Simulation summary

With r2SCAN, we obtain for Sc<sub>2</sub>Fe<sub>3</sub>Co in P6<sub>3</sub>/mmc an average energy of a set of vacancies of 2.86 eV.

With HSE06, we obtain for a randomly mixed alloy of ZnSn<sub>0.75</sub>Ge<sub>0.25</sub>P<sub>2</sub> in I-42d a calculated band gap including spin-orbit coupling of 1.69 eV.

Calculations on Au<sub>5</sub>Al<sub>2</sub>Sn<sub>2</sub> in P-1 with r2SCAN yield an ε″ (interband, 0.5 eV) of 96, an ε″ (interband, 0.75 eV) of 70, an ε″ (interband, 1 eV) of 53, an ε″ (interband, 1.25 eV) of 42, an ε″ (interband, 1.5 eV) of 34 and an ε″ (interband, 2 eV) of 20.

With PBEsol, we obtain for NiAs-type IrSn in P6<sub>3</sub>/mmc (+1.5% biaxial (11-20) strain at constant perpendicular cell length) a lowest Γ-point phonon frequency excluding acoustic modes (imaginary reported as negative) of 95.55 cm^-1.

Calculations on YIrGaAl4 in P4/mmm with r2SCAN yield an Y 4d PDOS at E<sub>F</sub> (states/eV/Y atom) of 0.37, an Ir 5d PDOS at E<sub>F</sub> (states/eV/Ir atom) of 0.21, a Ga 4s PDOS at E<sub>F</sub> (states/eV/Ga atom) of 0.008, a Ga 4p PDOS at E<sub>F</sub> (states/eV/Ga atom) of 0.18 and an Al 3p PDOS at E<sub>F</sub> (states/eV/Al atom) of 0.15.

With r²SCAN+U and HSE06, we obtain for FeOSe in P2<sub>1</sub>/c an ε<sub>s</sub> of 14.

Calculations on the (0 2 3) face of Pd<sub>5</sub>Ge in C2/m (PdGe-terminated, with 8 Pd beneath) with r2SCAN yield an E<sub>vac</sub> − E<sub>F</sub> of 5.0 eV.

Calculations on ilmenite-type lithium niobate in R-3 with Boltzmann equation in r²SCAN yield a relative coherence contribution to the lattice thermal conductivity at 300 K (BTE, r2SCAN) of 19.15 %, a κ<sub>L</sub>,max/κ<sub>L</sub>,min at 300 K (r2SCAN, BTE) of 1.36, a lattice thermal conductivity along the least conductive direction at 300 K (BTE, r2SCAN) of 2.36 W/mK, a mean relative phonon linewidth at 300 K (BTE, r2SCAN) of 7.40 % and a κ<sub>l</sub>,avg at T = 300 K (r²SCAN) of 2.92 W/mK. Experiment gives LiNbO3 (R3c) a thermal conductivity of 4.18 W/(m K).

With r²SCAN+rVV10, we obtain for SnGeTe2 in Pm a splitting of the top two valence bands of 0.79 eV.

Calculations on TiCoIr6 in P4/mmm with r2SCAN yield a maximum sphere-projected spin moment of 2.20 μ_B.

With PBEsol, we obtain for gallium replacing cadmium (GaCd) (site 2 of 2) in Cd<sub>3</sub>ZnS<sub>4</sub> in P-4m2 (substitution level 1/12) a substitution energy E<sub>sub</sub> of 0.7 eV.

With PBEsol, we obtain for TiNiGe in Pnma (-1% uniaxial deformation along [010]) a lowest Γ-point phonon frequency excluding acoustic modes (imaginary reported as negative) of 114.0 cm^-1.

Calculations on Ti3Ir2CuGa2Al in Amm2 with r2SCAN yield a DOS(E<sub>F</sub>) (with SOC) of 0.24 per eV per atom.

Calculations on Nb<sub>3</sub>Rh<sub>4</sub>Cu in Pmma with r2SCAN yield an ε″ (interband, 0.5 eV) of 110, an ε″ (interband, 0.75 eV) of 91, an ε″ (interband, 1 eV) of 61, an ε″ (interband, 1.25 eV) of 46, an ε″ (interband, 1.5 eV) of 35 and an ε″ (interband, 2 eV) of 33.

With r2SCAN, we obtain for VNiSi in Pnma an unscreened plasma frequency of 0.88 eV, an RMS Fermi velocity of 1.51 ×10⁵ m/s, a resistivity–mean free path product (ρλ) of 107 ×10⁻¹⁶ Ω m², a lowest free-carrier plasma energy of 0.73 eV, a ħω_p (max) of 1.09 eV and a resistivity–mean free path product along the best axis of 73.3 ×10⁻¹⁶ Ω m².

With HSE06, we obtain for Ac<sub>4</sub>SeS<sub>5</sub> in Immm a calculated direct gap E<sub>g</sub>^dir of 1.92 eV, a calculated band gap including spin-orbit coupling of 1.88 eV and a calculated minimum direct band gap with spin-orbit coupling of 1.90 eV.

Calculations on rhombohedral KZn₄As₂P in R3̄m with r²SCAN+rVV10 yield a density ρ of 4.82 g cm⁻³, a formation energy with respect to competing phases of 30 meV per atom and a cohesive energy (E<sub>coh</sub>) of 2.53 eV/atom.

With r²SCAN+U, we obtain for Sr<sub>3</sub>MnO<sub>5</sub> in I4/mcm a magnetic moment of 0.0 μB per atom.

Calculations on C<sub>14</sub>H<sub>10</sub>N<sub>2</sub>O<sub>9</sub>Zn in C2/c with r²SCAN+rVV10 yield an electron m* at 19° relative to the a axis of 2.0 mₑ, an electron effective mass in a direction tilted 19 degrees from the perpendicular to the ab plane of 7.6 mₑ and an electron effective mass along the b axis of 19 mₑ.

With r2SCAN, we obtain for Zr<sub>4</sub>NbC<sub>4</sub> in I4/m a stiffness coefficient c<sub>16</sub> of -1.0 GPa.

With r²SCAN+rVV10, we obtain for TiV<sub>2</sub>Se<sub>6</sub> in C2/m an unscreened plasma frequency of 1.91 eV, an RMS Fermi velocity of 3.38 ×10⁵ m/s, a resistivity–mean free path product (ρλ) of 57.7 ×10⁻¹⁶ Ω m², a lowest free-carrier plasma energy of 0.31 eV, a ħω_p (max) of 2.52 eV and a resistivity–mean free path product along the best axis of 33.0 ×10⁻¹⁶ Ω m².

With r2SCAN, we obtain for KAmHP<sub>3</sub>O<sub>10</sub> in P-1 an energy above the hull (EAH) of 0.0 meV per atom, a cohesive energy (E<sub>coh</sub>) of 5.26 eV/atom, a density ρ of 4.12 g cm⁻³ and an energy of formation including the spin-orbit interaction of -2.511 eV/atom.

With r²SCAN shifted to the HSE06 gap, we obtain for Rb<sub>2</sub>KWO<sub>3</sub>F<sub>3</sub> in Fmm2 a n(0) of 1.64, an electronic contribution to the dielectric constant of 2.71, an optical constant n at 589 nm of 1.67, a birefringence Δn at long wavelengths of 0.223, a Δn(589 nm) of 0.246 and a ν<sub>d</sub> of 41.

With r2SCAN, we obtain for Na3Ca2PuO6 in C2/m an energy above the hull (EAH) of 0.0 meV per atom, a cohesive energy (E<sub>coh</sub>) of 5.00 eV/atom, a density ρ of 4.95 g cm⁻³ and an energy of formation including the spin-orbit interaction of -2.723 eV/atom.

With r²SCAN+rVV10, we obtain for Sn2SeS3 in P-1 a shortest Sn–S bond length of 2.57 angstrom and a shortest Sn–Se bond length of 2.68 angstrom.

Calculations on NiCuSn4 in P4/mmm with r2SCAN (remark: metallic, and in good metals electrons carry most of the heat) yield an electronic heat conductivity λ<sub>e</sub> at 300 K by the Wiedemann–Franz–Lorenz law of 66 W/mK, a Pugh ratio (K/G) of 3.44, a compressional wave velocity of 3.82 km s⁻¹, a sound velocity v<sub>T</sub> (shear mode) of 1.75 km s⁻¹, a Debye velocity of 1.97 km s⁻¹, a T<sub>D</sub> of 212 K and a minimum lattice thermal conductivity of 0.53 W/mK.

With r2SCAN, we obtain for HfZn<sub>2</sub>Al<sub>5</sub> in C2/m a Hf 5d PDOS at E<sub>F</sub> (states/eV/Hf atom) of 0.57, a Zn 3d PDOS at E<sub>F</sub> (states/eV/Zn atom) of 0.013 and an Al 3p PDOS at E<sub>F</sub> (states/eV/Al atom) of 0.21.

With r2SCAN, we obtain for La<sub>2</sub>MnRh<sub>3</sub>Sb<sub>4</sub> in P-4m2 a magnetic moment of 0.4 μB per atom.

With r²SCAN+rVV10, we obtain for Ag2BiGeO5 in P-1 a density ρ of 7.73 g cm⁻³, a formation energy with respect to competing phases of 101 meV per atom and a cohesive energy (E<sub>coh</sub>) of 4.02 eV/atom.

Calculations on La<sub>3</sub>Cu<sub>2</sub>S<sub>6</sub> in I4/mmm with r2SCAN yield an atomic volume of 22 A^3/atom.

With r2SCAN, we obtain for Rb2Hg2TeO6 in C2/m a Rb 4p electron count per atom (filled states) of 6.0, a normalized first moment of the occupied Rb 4p projected density of states about the VBM of -10.19 eV, a Hg 5d electron count per atom (filled states) of 9.9, a normalized first moment of the occupied Hg 5d projected density of states about the VBM of -5.49 eV, a Te 5s electron count per atom (filled states) of 0.7 and a normalized first moment of the occupied Te 5s projected density of states about the VBM of -9.51 eV.

Calculations on KTmS<sub>2</sub> in R-3m with r2SCAN yield an electronic contribution to the dielectric constant of 4.44, an ionic dielectric constant of 6.49, a RI of 2.11, a birefringence of 0.241, a below-gap reflectance of 0.127 and an electronic polarisability of 12.8 Å³ per formula unit.